Computed values

r2SCAN meta-GGA run on monoclinic NaTlSeS₂ [#9] finished: volume of the conventional unit cell = 548.8 Å³, number of formula units Z = 4, volume per atom = 27.44 Å³
r2SCAN meta-GGA run on orthorhombic LuMoGe [#38] finished: volume of the conventional unit cell = 339.5 Å³, number of atoms in the cell = 18
HSE06 hybrid DFT run on tetragonal Ir₅Ni [#123] finished: volume of the conventional unit cell (Z = 1) = 80.49 Å³
r2SCAN meta-GGA run on half-Heusler FeTiTe finished: volume of the conventional unit cell (12 atoms) = 199.6 Å³
LAK run on alpha-elemental tin [#227] finished: volume of the conventional unit cell = 304.4 Å³, number of atoms in the cell = 8
r2SCAN meta-GGA run on MgZn3Sb3 [R-3] finished: volume of the conventional unit cell (hexagonal axes, Z = 6) = 1024 Å³, volume per atom = 24.37 Å³
optB86b-vdW run on orthorhombic TlAuSe [#63] finished: volume of the conventional unit cell (12 atoms) = 343.0 Å³, volume per atom = 28.58 Å³
r2SCAN meta-GGA run on InGaO3 [R3c] finished: volume of the conventional unit cell (hexagonal axes, 30 atoms) = 329.7 Å³
r2SCAN meta-GGA run on hexagonal IrPd [#187] finished: volume of the conventional unit cell (2 atoms) = 29.04 Å³
PET-MAD-S 1.6 (machine-learned potential) run on tetragonal W₂Ta₂Si₇Ge [#107] finished: volume of the conventional unit cell = 335.3 Å³, number of formula units Z = 2
rVV10 run on triclinic C₂₈H₁₈N₆ [#2] finished: volume of the conventional unit cell (52 atoms) = 501.6 Å³
r2SCAN meta-GGA run on orthorhombic SrDy₂CuO₅ [#62] finished: volume of the conventional unit cell (Z = 4) = 475.6 Å³
DFT (PBEsol) run on CsRb3Ba4I12 [Pm] finished: volume of the conventional unit cell (20 atoms) = 919.4 Å³, volume per atom = 45.97 Å³
r2SCAN meta-GGA run on BaGdFe3B3F [P4/nmm] finished: volume of the conventional unit cell = 252.9 Å³, number of formula units Z = 2
r2SCAN meta-GGA run on Cd7S3SeTe3 [R3m] finished: volume of the conventional unit cell (hexagonal axes, Z = 3) = 1008 Å³
r²SCAN+U run on tetragonal strontium iron molybdenum oxide [#139] finished: volume of the conventional unit cell (20 atoms) = 247.0 Å³
HSE06 hybrid DFT run on rhombohedral Nb₂CoIr₃ [#166] (remark: doubtful: the cell isn't fully relaxed) finished: volume of the conventional unit cell (hexagonal axes) = 273.1 Å³, number of formula units Z = 3
DFT (PBEsol) run on cubic Zr₆CuGa [#200] finished: volume of the conventional unit cell (8 atoms) = 157.0 Å³
rVV10 run on triclinic C₁₀H₆Te₂ [#2] finished: volume of the conventional unit cell = 453.4 Å³, number of formula units Z = 2, volume per atom = 12.59 Å³
AM05 run on monoclinic PbSbO₂I [#11] finished: volume of the conventional unit cell (Z = 2) = 239.8 Å³
DFT-LDA run on orthorhombic CdZn₃Se₃Te [#25] finished: volume of the conventional unit cell = 196.2 Å³, number of formula units Z = 1
DFT (PBE) run on ST12 germanium finished: volume of the conventional unit cell (12 atoms) = 266.7 Å³, volume per atom = 22.23 Å³
r2SCAN meta-GGA run on rhombohedral Cd₄SnS₃Te₂ [#160] finished: volume of the conventional unit cell (hexagonal axes) = 721.7 Å³, number of atoms in the cell = 30
r2SCAN meta-GGA run on tetragonal NbCd₂Ag [#123] finished: volume of the conventional unit cell = 74.60 Å³, number of formula units Z = 1, volume per atom = 18.65 Å³